We ran r2SCAN+rVV10 on Ba(N3)Cl (space group P2_1/m) and found that its volume of the conventional unit cell is 189.6 Å³ and its number of formula units Z is 2. We ran r²SCAN on NaO (space group P4_2/mmc) and found that its volume of the conventional unit cell (4 atoms) is 63.88 Å³.